First-principles data

## ZnBeO2 (Pna21)
r2SCAN+rVV10, averaged at 300 K results
avg. m_h*: 2.32 mₑ